{"formula": "silver indium selenide", "sg": "P4/mmm, tetragonal", "xc": "PET-OMat-S (machine-learned potential)", "cell volume V [Å³]": 91.92, "number of atoms in the cell": 4}
{"formula": "PdGeS₃", "sg": "C2/m, monoclinic", "xc": "r2SCAN+rVV10", "cell volume (Z = 4) [Å³]": 428.0}